Computed values

We ran DFT (r2SCAN) on CsTl4F5 (C2/m) and found that its density is 7.62 g/cm³, its energy above competing phases is 49 meV/atom and its cohesive energy is 3.37 eV/atom.